According to r²SCAN+rVV10 and r²SCAN, indium(III) chloride (C2/m) has a Frohlich constant for electrons of 2.28, a conduction-band polaron binding energy of 67 meV, an electron polaron effective mass of 0.82 m_0, a hole Fröhlich coupling constant of 5.09, a polaron binding energy E_p (holes) of 157 meV and an average longitudinal optical (LO) phonon energy of 29 meV.

At the r²SCAN level, Ba₃Sc₂TeO₉ (P6₃mc) shows a Frohlich constant for electrons of 3.43, a conduction-band polaron binding energy of 192 meV, an electron polaron effective mass of 2.0 m_0 and an average longitudinal optical (LO) phonon energy of 53 meV.

According to r²SCAN+rVV10 and r²SCAN, Sr₂GeP₂ (P2₁/c) has a Frohlich constant for electrons of 0.766, a conduction-band polaron binding energy of 22 meV, an electron polaron effective mass of 0.59 m_0, a hole Fröhlich coupling constant of 0.965, a polaron binding energy E_p (holes) of 28 meV and a m* (hole polaron) of 1.2 m_0.

According to r²SCAN, SrHfTeO6 (P-31c) has a Frohlich constant for electrons of 2.74, a conduction-band polaron binding energy of 162 meV, an electron polaron effective mass of 1.2 m_0, a hole Fröhlich coupling constant of 5.81 and an average longitudinal optical (LO) phonon energy of 58 meV.

At the r²SCAN+rVV10 and r²SCAN level, PbSbF₇ (P-1) shows a Frohlich constant for electrons of 7.98, a hole Fröhlich coupling constant of 14.0 and an average longitudinal optical (LO) phonon energy of 29 meV.

According to r²SCAN, Li2SrTa2O7 (Cmcm) has a Frohlich constant for electrons of 2.37, a conduction-band polaron binding energy of 188 meV and an average longitudinal optical (LO) phonon energy of 77 meV.

At the r²SCAN level, LiBa₄Sb₃O₁₂ (Im-3m) shows a Frohlich constant for electrons of 2.09, a conduction-band polaron binding energy of 118 meV, an electron polaron effective mass of 0.58 m_0, a hole Fröhlich coupling constant of 4.46 and a polaron binding energy E_p (holes) of 262 meV.

According to r²SCAN+rVV10 and r²SCAN, Bi2Sb2Te3Se3 (R3m) has a Frohlich constant for electrons of 0.358, a conduction-band polaron binding energy of 6.2 meV, an electron polaron effective mass of 0.19 m_0, a hole Fröhlich coupling constant of 0.484, a polaron binding energy E_p (holes) of 8.5 meV and a m* (hole polaron) of 0.34 m_0.

According to r²SCAN+rVV10 and r²SCAN, TeS (P1) has a Frohlich constant for electrons of 0.458, a conduction-band polaron binding energy of 8.1 meV, an electron polaron effective mass of 0.59 m_0 and an average longitudinal optical (LO) phonon energy of 17 meV.

At the r²SCAN level, BaZnTi₂O₆ (C2/c) shows a Frohlich constant for electrons of 7.06, a hole Fröhlich coupling constant of 4.98, a polaron binding energy E_p (holes) of 309 meV and an average longitudinal optical (LO) phonon energy of 56 meV.

According to r²SCAN, InGaF₄ (Cmcm) has a Frohlich constant for electrons of 5.54, a hole Fröhlich coupling constant of 11.0 and an average longitudinal optical (LO) phonon energy of 26 meV.

At the r²SCAN level, CaB₃O₅(OH) (Pna2₁) shows a Frohlich constant for electrons of 2.66, a conduction-band polaron binding energy of 213 meV, an electron polaron effective mass of 1.1 m_0, a hole Fröhlich coupling constant of 10.4 and an average longitudinal optical (LO) phonon energy of 77 meV.